Within DFT (r2SCAN), BaSrZr2O6 in Imm2 is found to have a volume of the conventional unit cell (20 atoms) of 288.1 Å³. chalcopyrite ZnSiP2 in I-42d, tetragonal was studied in DFT (r2SCAN), where its unit cell volume equals 301.8 Å³ and its number of formula units Z equals 4. LaScCu2O2Te2 in P4mm was studied in BLYP+U, where its unit-cell volume equals 163.0 Å³ and its number of formula units Z equals 1. monoclinic Ca3La2N4 in Cc, monoclinic was studied in DFT (r2SCAN), where its cell volume V equals 700.9 Å³ and its number of formula units Z equals 4. Within DFT-LDA, KAuCl4 in P21/c is found to have a conventional cell volume of 597.8 Å³ and a number of formula units Z of 4. Within HSE12, La4Cd4SiGe3 in C2 is found to have a unit-cell volume (24 atoms) of 616.1 Å³. tetragonal Cs2TeO4 in I4/mmm, tetragonal was studied in MACE-MPA-0 (machine-learned potential), where its conventional cell volume (Z = 2) equals 283.2 Å³ and its volume per atom equals 20.23 Å³. pseudobrookite MgTi2O5 was studied in DFT-LDA, where its cell volume V equals 354.2 Å³, its number of atoms in the cell equals 32 and its volume per atom equals 11.07 Å³. tetragonal MoAl8 in I4/mmm, tetragonal was studied in LDA+SOC, where its cell volume (Z = 2) equals 276.1 Å³. monoclinic AgIn4Ga2 in Cc, monoclinic was studied in DFT (r2SCAN), where its unit cell volume equals 668.4 Å³ and its number of formula units Z equals 4. Within DFT (r2SCAN), monoclinic Co3NiPtCu in C2, monoclinic is found to have a cell volume (12 atoms) of 141.6 Å³. rhombohedral B2NP in R-3m, rhombohedral was studied in DFT (PBEsol), where its volume of the conventional unit cell (hexagonal axes) equals 91.35 Å³, its number of formula units Z equals 3 and its volume per atom equals 7.612 Å³. rhombohedral MgMn4S6 in R-3, rhombohedral was studied in DFT (r2SCAN), where its volume of the unit cell (hexagonal axes) equals 580.5 Å³ and its number of formula units Z equals 3. Within hybrid DFT (HSE06), monoclinic Mg2Cd2Zn4Te5Se3 in Pm, monoclinic is found to have a conventional cell volume of 467.6 Å³ and a number of atoms in the cell of 16. Within DFT (PBE), tetragonal WIr in P4/mmm, tetragonal is found to have a unit cell volume of 30.30 Å³ and a number of atoms in the cell of 2. Within PW91, ZrHfO4 in P-4m2 is found to have a volume of the unit cell of 68.18 Å³ and a number of formula units Z of 1. Within DFT-LDA, orthorhombic CaY2O4 in Cmcm, orthorhombic is found to have a volume of the unit cell of 377.1 Å³, a number of atoms in the cell of 28 and a volume per atom of 13.47 Å³. ZrTiAs2 in P-6m2 was studied in DFT (PBEsol), where its conventional cell volume (8 atoms) equals 146.4 Å³. Te5I2 in R-3m was studied in vdW-DF-cx, where its unit-cell volume (hexagonal axes, 21 atoms) equals 708.5 Å³. Within r2SCAN+U+rVV10, monoclinic MnRe2O8 in C2/m, monoclinic is found to have a unit cell volume (Z = 2) of 319.4 Å³. Within DFT (PBEsol), Si3Se4 in Pbam is found to have a conventional cell volume (Z = 2) of 283.0 Å³. L12 TaCo3 in Pm-3m, cubic was studied in DFT (r2SCAN), where its unit cell volume (4 atoms) equals 46.67 Å³. Within rev-vdW-DF2, CdZnS2 in R3m is found to have a cell volume V (hexagonal axes, 12 atoms) of 269.9 Å³ and a volume per atom of 22.49 Å³. orthorhombic Ga4AlSb5 in Imm2, orthorhombic was studied in DFT (PBEsol), where its cell volume equals 574.2 Å³ and its number of formula units Z equals 2.